DFT results

At the a photodiode's simulation (drift-diffusion, with HSE06's gap and AMSET on r2SCAN's bands) level, GaScO3 (C2/m, No. 12) (wavelength: 193, thickness: 2000, diameter: 50, bias: 3, gap: HSE06, bands: semilocal) shows a photodiode bandwidth of 7.24 GHz, a quantum efficiency at 193 nm of 100 %, a bandwidth-efficiency product of 7.24 GHz and a saturation current density of 706.1 A/cm².